crystal  space group  method  density of states at the Fermi level [per eV per atom]
ZnGaCr4Se8  F-43m, #216  r²SCAN  0.38
Y3AlSi3  Cmcm, #63  r²SCAN  0.46
SrMg3Cu2  P6/mmm  r²SCAN  0.46
AgSe  Cmcm, #63  r2SCAN+rVV10  0.34
YGa2Sb  P4/mmm, #123  r²SCAN  0.28
Ca2Mn2C2N  C2/m, #12  r²SCAN  0.22
ScInO  R-3m  r²SCAN  0.44
YZrP2  R-3m  r²SCAN  0.39
LaCoAl4  Cmcm, #63  r²SCAN  0.37
Hf2Ti3Sn  Fmmm  r²SCAN  0.61
BaCa2Pt9  R-3m, #166  r²SCAN  0.46
Ca2Rh3ZnAs4  P-4m2, #115  r²SCAN  0.51
Co3NiP2  Pmc21, #26  r²SCAN  0.34
YInBi2  P4/mmm, #123  r2SCAN+rVV10  0.56
SrMgIn4  Immm, #71  r²SCAN  0.36
HfAuAl2  P4/mmm, #123  r²SCAN  0.35